DFT results

We ran r²SCAN+rVV10 on hexagonal Cs6K3AlSb4 in P63/mmc, #194 and found that its entropy of lattice vibrations at 50 K is 188 J/(mol K), its entropy of lattice vibrations at 100 K is 377 J/(mol K), its entropy of lattice vibrations at 200 K is 601 J/(mol K), its entropy of lattice vibrations at 298 K is 735 J/(mol K), its entropy of lattice vibrations at 600 K is 977 J/(mol K) and its entropy of lattice vibrations at 1000 K is 1155 J/(mol K).
When rhombohedral ScMg8Au6 in R-3, #148 is calculated with DFT-r2SCAN, the E_hull is 35 meV/atom, the cohesive energy of the solid is 3.11 eV atom⁻¹, the Fermi-level density of states is 0.37 per eV per atom, the unenhanced Sommerfeld coefficient γ is 13.1 mJ/(mol K²), the ρ is 7.80 g/cm3 and the spin-orbit-corrected formation energy per atom is -0.587 eV atom⁻¹.
We ran PBEsol+DMFT on a hexagonal Hf2CrB6(10-10) slab in P6/mmm, #191 (thickness t = 9.2 Å) and found that its electronic specific heat coefficient C_el/T is 30.843 mJ/(mol K²).
We ran DFT-r2SCAN on tetragonal YScZn in P4/nmm, #129 and found that its E_hull is 40 meV/atom, its cohesive energy of the solid is 3.45 eV atom⁻¹, its Fermi-level density of states is 0.50 per eV per atom, its unenhanced Sommerfeld coefficient γ is 3.54 mJ/(mol K²) and its ρ is 4.61 g/cm3.
When Zr10MoBi5 in I422 is calculated with DFT-r2SCAN, the E_hull is 18 meV/atom, the cohesive energy of the solid is 5.00 eV atom⁻¹, the Fermi-level density of states is 0.81 per eV per atom, the unenhanced Sommerfeld coefficient γ is 30.6 mJ/(mol K²), the ρ is 9.23 g/cm3 and the spin-orbit-corrected formation energy per atom is -0.344 eV atom⁻¹.
When Ba2GaGeN in P21/m is calculated with r²SCAN+rVV10, the constant-volume heat capacity (Cv, 50 K) is 49.5 J/(mol K), the constant-volume heat capacity (Cv, 100 K) is 85.0 J/(mol K), the constant-volume heat capacity (Cv, 200 K) is 108.5 J/(mol K), the constant-volume heat capacity (Cv, 298 K) is 116.0 J/(mol K), the constant-volume heat capacity (Cv, 600 K) is 122.0 J/(mol K) and the constant-volume heat capacity (Cv, 1000 K) is 124.0 J/(mol K).
We ran DFT-r2SCAN on monoclinic ZrTi2Ni3PdAs4 in Pm, #6 and found that its E_hull is 36 meV/atom, its cohesive energy of the solid is 4.83 eV atom⁻¹, its Fermi-level density of states is 0.21 per eV per atom, its unenhanced Sommerfeld coefficient γ is 5.4 mJ/(mol K²) and its ρ is 7.43 g/cm3.
When AlTi2O5 in Cmcm is calculated with DFT-r2SCAN, the E_hull is 28 meV/atom, the cohesive energy of the solid is 6.65 eV atom⁻¹, the Fermi-level density of states is 0.26 per eV per atom, the unenhanced Sommerfeld coefficient γ is 4.96 mJ/(mol K²) and the ρ is 3.88 g/cm3.
When tetragonal Ta5W4Fe in P4/mmm, #123 is calculated with DFT-r2SCAN, the E_hull is 23 meV/atom, the cohesive energy of the solid is 7.71 eV atom⁻¹, the Fermi-level density of states is 0.58 per eV per atom, the unenhanced Sommerfeld coefficient γ is 13.6 mJ/(mol K²), the ρ is 17.22 g/cm3 and the spin-orbit-corrected formation energy per atom is -0.082 eV atom⁻¹.
We ran DFT-r2SCAN on Fe2RhSi in P4mm and found that its E_hull is 92 meV/atom, its cohesive energy of the solid is 5.23 eV atom⁻¹, its Fermi-level density of states is 0.31 per eV per atom, its unenhanced Sommerfeld coefficient γ is 2.92 mJ/(mol K²) and its ρ is 8.41 g/cm3.
We ran DFT-r2SCAN on monoclinic Ca3Ni4Ga7 in C2/m, #12 and found that its E_hull is 87 meV/atom, its cohesive energy of the solid is 3.64 eV atom⁻¹, its Fermi-level density of states is 0.43 per eV per atom, its unenhanced Sommerfeld coefficient γ is 14.1 mJ/(mol K²) and its ρ is 5.97 g/cm3.
We ran DFT-r2SCAN on tetragonal Ta4NiP in P4/mcc, #124 and found that its E_hull is 129 meV/atom, its cohesive energy of the solid is 7.15 eV atom⁻¹, its Fermi-level density of states is 0.65 per eV per atom, its unenhanced Sommerfeld coefficient γ is 9.18 mJ/(mol K²), its ρ is 14.6 g/cm3 and its spin-orbit-corrected formation energy per atom is -0.512 eV atom⁻¹.
When cubic V6CrRu in Pm-3, #200 is calculated with DFT-r2SCAN, the E_hull is 80 meV/atom, the cohesive energy of the solid is 4.84 eV atom⁻¹, the Fermi-level density of states is 0.85 per eV per atom, the unenhanced Sommerfeld coefficient γ is 16.00 mJ/(mol K²) and the ρ is 7.19 g/cm3.
We ran DFT-r2SCAN on monoclinic Tb2Mo3Si4 in P21/c, #14 and found that its E_hull is 0.0 meV/atom, its Fermi-level density of states is 0.34 per eV per atom, its unenhanced Sommerfeld coefficient γ is 7.11 mJ/(mol K²) and its ρ is 7.88 g/cm3.
We ran PBEsol+DMFT on L12 Co3Pt and found that its electronic specific heat coefficient C_el/T is 61.32 mJ/(mol K²).
We ran DFT-r2SCAN on tetragonal HfZr3Ni2 in P4mm, #99 and found that its E_hull is 72 meV/atom, its cohesive energy of the solid is 5.70 eV atom⁻¹, its Fermi-level density of states is 0.72 per eV per atom, its unenhanced Sommerfeld coefficient γ is 10.26 mJ/(mol K²), its ρ is 8.60 g/cm3 and its cohesive energy including spin-orbit coupling is 5.57 eV atom⁻¹.
We ran r²SCAN+U+rVV10 on rhombohedral RbCdCo2Br8 in R-3, #148 and found that its E_hull is 103 meV/atom, its Fermi-level density of states is 0.88 per eV per atom, its unenhanced Sommerfeld coefficient γ is 24.7 mJ/(mol K²) and its ρ is 4.44 g/cm3.
When Sr3Au2Zn2Sb4 in P-3m1 is calculated with r²SCAN+rVV10, the E_hull is 10 meV/atom, the cohesive energy of the solid is 3.35 eV atom⁻¹, the Fermi-level density of states is 0.03 per eV per atom, the unenhanced Sommerfeld coefficient γ is 0.9 mJ/(mol K²), the ρ is 7.00 g/cm3 and the spin-orbit-corrected formation energy per atom is -0.809 eV atom⁻¹.
When tetragonal MgTaCo4Ga2 in P4/mmm, #123 (+2.25% strain along the [110] axis, no transverse cell relaxation) is calculated with PBEsol+DMFT, the electronic specific heat coefficient C_el/T is 30.392 mJ/(mol K²).
When monoclinic Sr3Pd2Ga4 in C2/m, #12 is calculated with DFT-r2SCAN, the E_hull is 46 meV/atom, the cohesive energy of the solid is 3.41 eV atom⁻¹, the Fermi-level density of states is 0.56 per eV per atom, the unenhanced Sommerfeld coefficient γ is 11.79 mJ/(mol K²) and the ρ is 5.61 g/cm3.
We ran DFT-r2SCAN on monoclinic Ti2Zn2Al7 in C2/m, #12 and found that its E_hull is 101 meV/atom, its cohesive energy of the solid is 3.62 eV atom⁻¹, its Fermi-level density of states is 0.32 per eV per atom, its unenhanced Sommerfeld coefficient γ is 8.2 mJ/(mol K²) and its ρ is 3.87 g/cm3.
When Ca3Au2As in P-3m1 is calculated with DFT-r2SCAN, the E_hull is 68 meV/atom, the cohesive energy of the solid is 3.65 eV atom⁻¹, the Fermi-level density of states is 0.40 per eV per atom, the unenhanced Sommerfeld coefficient γ is 5.64 mJ/(mol K²), the ρ is 6.90 g/cm3 and the spin-orbit-corrected formation energy per atom is -0.982 eV atom⁻¹.
When VS3 in Cmcm is calculated with PBEsol+DMFT (remark: not the ground state), the electronic specific heat coefficient C_el/T is 8.076 mJ/(mol K²).
We ran PBEsol+DMFT on monoclinic Fe2PdPtTe8 in C2/m, #12 ((001) biaxial strain, ε_∥ = +2%, ε_⊥ = 0) and found that its electronic specific heat coefficient C_el/T is 56.64 mJ/(mol K²).